AgMnSe2 (silver manganese selenide) in R3m by DFT-r2SCAN → net magnetic moment 4.0 μB per formula unit
RbLuF4 (rubidium lutetium fluoride) in R-3m by DFT-r2SCAN → net magnetic moment 0.00 μB per formula unit
Ba23Sr8ScO32 in P4/mmm by r²SCAN0 → net magnetic moment 0.00 μB per formula unit
OsRuFe2P4 in Pm by DFT-HSE06 (remark: another spin order may be lower) → net magnetic moment 1.28 μB per formula unit